Computed values

ordered In0.75Ga0.25N in P-43m, No. 215
functional: PBEsol
unit cell volume: 115.1 Å³
number of atoms in the cell: 8

Cu in Im-3m
functional: r²SCAN
unit cell volume (2 atoms): 22.96 Å³

GdVN2S in Cmcm
functional: PBE
unit cell volume: 279.2 Å³
number of atoms in the cell: 20

Co10SiGe in Imm2
functional: r²SCAN
unit cell volume: 262.0 Å³
number of formula units Z: 2

In3PAsSb in Cm
functional: RPBE+D3
unit cell volume: 363.6 Å³
number of formula units Z: 2
volume per atom: 30.30 Å³

GeSiTa in Fdd2, No. 43
functional: PBEsol
unit cell volume: 363.1 Å³
number of atoms in the cell: 24
volume per atom: 15.13 Å³

Ca2CdMgO12Si4 in C2, No. 5
functional: LDA
unit cell volume: 446.7 Å³
number of formula units Z: 2

CNSi2Zr4 in P-3m1, No. 164
functional: MACE-MPA-0 (machine-learned potential)
unit cell volume: 127.3 Å³
number of formula units Z: 1

Ti2WSi6 in C222
functional: r²SCAN
unit cell volume: 246.8 Å³
number of formula units Z: 2

spinel FeO4V2
functional: LAK
unit cell volume: 608.7 Å³
number of formula units Z: 8

Sc2InY3Al6N12 in P31m
functional: PBE
unit cell volume (24 atoms): 325.7 Å³

In2SeTe2 in Cc, No. 9
functional: r²SCAN
unit cell volume: 705.2 Å³
number of atoms in the cell: 20

ordered CaZnS1.5Se0.5 in Pm, No. 6
functional: PBEsol
unit cell volume: 191.0 Å³
number of atoms in the cell: 8

AsSb3Se3Te3 in Cm
functional: PBE+D3(BJ)
unit cell volume (20 atoms): 567.4 Å³

AuOTiZr2 in P4/mmm, No. 123
functional: r²SCAN
unit cell volume: 81.55 Å³
number of formula units Z: 1
volume per atom: 16.31 Å³

Mg2PCl in P-6m2
functional: PET-MAD-S 1.6 (machine-learned potential)
unit cell volume: 91.37 Å³
number of formula units Z: 1

Al3Si in P21/m, No. 11
functional: r²SCAN
unit cell volume: 571.5 Å³
number of formula units Z: 8

ordered PbZr0.5Ti0.5O3 in I4mm, No. 107
functional: PBEsol
unit cell volume (20 atoms): 266.6 Å³

GaI6Re in P-1, No. 2
functional: r2SCAN+rVV10
unit cell volume (Z = 6): 1990 Å³
volume per atom: 41.45 Å³

HfAl in P4/mmm
functional: r²SCAN
unit cell volume: 37.05 Å³
number of atoms in the cell: 2

AgCuGa2W4 in Pm, No. 6
functional: PBEsol
unit cell volume (8 atoms): 122.3 Å³

C13H19NO3 in P21
functional: r2SCAN+rVV10
unit cell volume: 572.4 Å³
number of atoms in the cell: 72
volume per atom: 7.950 Å³

H2PdRbTl in P-6m2, No. 187
functional: r2SCAN+rVV10
unit cell volume (5 atoms): 108.2 Å³

TlBiS2 (thallium bismuth sulfide) in R-3m, No. 166
functional: PET-OMAD-S (machine-learned potential)
unit cell volume (hexagonal axes): 312.6 Å³
number of atoms in the cell: 12